First-principles data

Compound; Space group; Functional; Result
Sc3Ru2Ge3; Cmcm; DFT (r2SCAN); unit cell volume (32 atoms) 565.8 Å³
Co4Ir3Ni; C222, No. 21; r²SCAN+rVV10; unit cell volume (16 atoms) 194.6 Å³
BaAg2S2; I41/amd; DFT (r2SCAN); "unit cell volume 535.2 Å³; number of atoms in the cell 20"
VHfGe2; Imm2, No. 44; PET-OMat-S (machine-learned potential); "unit cell volume (Z = 2) 145.5 Å³; volume per atom 18.18 Å³"
Sn2MnZr6; P-62m, No. 189; optPBE-vdW; "unit cell volume 195.2 Å³; number of formula units Z 1"
westerveldite (FeAs); -; MACE-MPA-0 (machine-learned potential); unit cell volume (8 atoms) 105.5 Å³
GaAgSi2P4; I-42m, No. 121; r²SCAN+rVV10; unit cell volume (16 atoms) 309.9 Å³
In3Rh2La3; P-62m, No. 189; PET-OMat-S (machine-learned potential); "unit cell volume 208.3 Å³; number of atoms in the cell 8"
HfOS; P213; optB88-vdW; "unit cell volume 184.8 Å³; number of atoms in the cell 12"
Nb2AsP; Imm2, No. 44; PET-MAD-S 1.6 (machine-learned potential); "unit cell volume 134.1 Å³; number of formula units Z 2"
CoNiCu; I4mm; DFT (PBEsol); "unit cell volume 64.25 Å³; number of atoms in the cell 6"
NiCoVSi3; R3m, No. 160; MACE-MPA-0 (machine-learned potential); unit cell volume (hexagonal axes, Z = 3) 242.5 Å³
4H-SnS2; -; PBEsol+D3(BJ); unit cell volume (Z = 2) 128.0 Å³
In4As3N; P-43m; GFN1-xTB (tight binding); unit cell volume (8 atoms) 196.9 Å³
CuCs2Cl4; Pnma, No. 62; B3LYP; "unit cell volume (28 atoms) 1028 Å³; volume per atom 36.72 Å³"
D022 Al3Hf; I4/mmm, No. 139; RPBE; unit cell volume (8 atoms) 141.9 Å³
Mg2STe; P-4m2; DFT (r2SCAN); "unit cell volume 110.7 Å³; number of atoms in the cell 4"
Pd15Pt; P-6m2, No. 187; SevenNet-l3i5 (machine-learned potential); unit cell volume (Z = 1) 248.0 Å³
Ti2RhAl3; P3m1; PET-OMAD-S (machine-learned potential); "unit cell volume (6 atoms) 93.64 Å³; volume per atom 15.61 Å³"
Ta3Co2; I4/mmm; MACE-MPA-0 (machine-learned potential); unit cell volume (Z = 2) 151.2 Å³
YSm2Na3S6; C2/m, No. 12; DFT (r2SCAN); "unit cell volume (Z = 2) 560.6 Å³; volume per atom 23.36 Å³"
SnInCu2Au2; I4mm, No. 107; DFT (PBEsol); unit cell volume (Z = 2) 210.3 Å³
Ti4K2O9; C2/m, No. 12; r²SCAN+rVV10; unit cell volume (60 atoms) 784.8 Å³
Cu2Mg2Se2S; R3m; HSEsol; "unit cell volume (hexagonal axes, 21 atoms) 366.2 Å³; volume per atom 17.44 Å³"
EuYBi; I4/mmm; r²SCAN+rVV10; "unit cell volume 391.9 Å³; number of formula units Z 4"
CdSHI; P63mc, No. 186; r²SCAN+rVV10; "unit cell volume 192.9 Å³; number of formula units Z 2"
Ti3NbC4; Pm-3m; DFT (PBEsol); "unit cell volume 81.57 Å³; number of formula units Z 1"
CoFeB; Ima2, No. 46; TM; unit cell volume (Z = 4) 104.0 Å³
chalcopyrite SnZnAs2; -; PET-MAD-S 1.6 (machine-learned potential); "unit cell volume 405.0 Å³; number of atoms in the cell 16; volume per atom 25.31 Å³"
Co5Rh4Ru; P4/mmm, No. 123; HSEsol; unit cell volume (10 atoms) 127.7 Å³
In5Sb2As3; C2; DFT (PBEsol); unit cell volume (20 atoms) 614.3 Å³
Sn2Pb2P3; R-3m, No. 166; r²SCAN+rVV10; "unit cell volume (hexagonal axes) 508.2 Å³; number of atoms in the cell 21"